Simulation summary

Within r²SCAN, CaHf2Pd9 (P4/mmm) is found to have a quadrupole coupling size (Hf) of 56.9 MHz and a highest NQR line (Hf) of 12.2 MHz.
Ca5Au4Zn (P4/mmm) was studied in r²SCAN, where its states at Fermi level with spin-orbit coupling equals 0.59 per eV per atom.
LiScPdAl (F-43m) was studied in r²SCAN, where its states at the Fermi level equals 0.74 per eV per atom.
Within r²SCAN, V2Cr6Mn (C2/m) is found to have a magnetic moment of 0.00 μB per atom.